Simulation summary

[LDA] TiPo (11-20) [P63/mmc], thickness t = 7.4 Å: E_vac − EF = 3.90 eV
[r2SCAN] Zr5Si3N [P63/mcm], (11-22) surface, ending in Si over 2 Zr: E_vac − EF = 3.52 eV